| crystal | space group | functional | result |
|---|---|---|---|
| monoclinic PdSc₆P₂S₃ | C2/m | r2SCAN | resistivity times mean free path along worst axis 37.9 ×10⁻¹⁶ Ω m² |
| tetragonal InRh₅Mg₄ | P4/mmm | r2SCAN | resistivity times mean free path along worst axis 15.4 ×10⁻¹⁶ Ω m² |
| V6FeCo | I4/mmm | r2SCAN | resistivity times mean free path along worst axis 20.8 ×10⁻¹⁶ Ω m² |
| Sc5CoAu4 | P4/mmm | r2SCAN | resistivity times mean free path along worst axis 34.2 ×10⁻¹⁶ Ω m² |
| Sr11Ca | P4/mmm | r2SCAN | resistivity times mean free path along worst axis 35.4 ×10⁻¹⁶ Ω m²; spin polarisation of current 13 % |
| hexagonal Ga₃PdRh₂Sc₃ | P6̄2m | r2SCAN | resistivity times mean free path along worst axis 15.8 ×10⁻¹⁶ Ω m² |
| tetragonal Ga₂CoMn | P4/mmm | r2SCAN | resistivity times mean free path along worst axis 14.8 ×10⁻¹⁶ Ω m²; spin polarisation of current 0.0 % |
| Hf3PdAl3 | Cmcm | r2SCAN | resistivity times mean free path along worst axis 37.9 ×10⁻¹⁶ Ω m² |
| orthorhombic ZnCuPd₃ | Cmcm | r2SCAN | resistivity times mean free path along worst axis 14.7 ×10⁻¹⁶ Ω m² |
| orthorhombic InPd₄Ti₃ | Pmma | r2SCAN | resistivity times mean free path along worst axis 23.8 ×10⁻¹⁶ Ω m²; spin polarisation of current 6 % |
| rhombohedral Pt₅CaSb | R3̄ | r2SCAN | resistivity times mean free path along worst axis 23.6 ×10⁻¹⁶ Ω m² |
| tetragonal Al₃PdCa | I4mm | r2SCAN | resistivity times mean free path along worst axis 12.4 ×10⁻¹⁶ Ω m² |
| monoclinic Sc₆ON₂ | C2/m | r2SCAN | resistivity times mean free path along worst axis 42.5 ×10⁻¹⁶ Ω m² |
| tetragonal InIr₄Y₂Si₃ | P4̄m2 | r2SCAN | resistivity times mean free path along worst axis 19.0 ×10⁻¹⁶ Ω m² |
| orthorhombic PdRhHf₄ | Cmmm | r2SCAN | resistivity times mean free path along worst axis 13.1 ×10⁻¹⁶ Ω m² |
| BaSr3Zn | C2/m | r2SCAN | resistivity times mean free path along worst axis 87.9 ×10⁻¹⁶ Ω m²; spin polarisation of current -57 % |
| tetragonal ZnRuNiNb | I4̄m2 | r2SCAN | resistivity times mean free path along worst axis 52.1 ×10⁻¹⁶ Ω m² |
| orthorhombic OsGd₃ | Pnma | r2SCAN | resistivity times mean free path along worst axis 60.5 ×10⁻¹⁶ Ω m² |
| Y3RuIn3Sn2 | P-62m | r2SCAN | resistivity times mean free path along worst axis 60.8 ×10⁻¹⁶ Ω m² |
| hexagonal Ni₃Co | P6₃/mmc | r2SCAN | resistivity times mean free path along worst axis 7.41 ×10⁻¹⁶ Ω m²; spin polarisation of current 66 % |
| AcAu2In2 | I4/mmm | r2SCAN | resistivity times mean free path along worst axis 21.5 ×10⁻¹⁶ Ω m² |
| tetragonal Al₄ZnPd₅ | P4/mmm | r2SCAN | resistivity times mean free path along worst axis 9.89 ×10⁻¹⁶ Ω m² |
| rhombohedral Ir₈YLa₃ | R3m | r2SCAN | resistivity times mean free path along worst axis 32.5 ×10⁻¹⁶ Ω m² |
| monoclinic AlMnCa₂O₆ | P2₁/c | r²SCAN+U | resistivity times mean free path along worst axis 30.7 ×10⁻¹⁶ Ω m²; spin polarisation of current -100 % |